First-principles data

| Crystal | Symmetry | Case | Method | Remark | Result |
|---|---|---|---|---|---|
| trigonal BaLaCu2As2 | P-3m1 | - | r²SCAN | - | maximum ρλ over the transport axes 212 ×10⁻¹⁶ Ω m² |
| tetragonal ScHfRh2 | P4/mmm | - | r²SCAN | - | unscreened Drude plasma energy 5.85 eV; minimum unscreened ħω_p over polarizations 4.71 eV; lowest-energy plasmon 11.90 eV; plasmonic quality factor −ε1/ε2 at 633 nm 0.30; fraction of incident sunlight absorbed by an opaque specimen 43 %; light transmittance τv of a 10 nm layer 46 % |
| triclinic Cs2Co3FeTe4 | P1 | (010)-oriented surface, a different cut | r²SCAN | may be polar | surface formation energy 0.27 J m-2 |
| monoclinic TiGeO4 | P21 | 4/4 SL | HSE | doubtful | hole conductivity effective mass (directional harmonic mean) 2.824 m0 |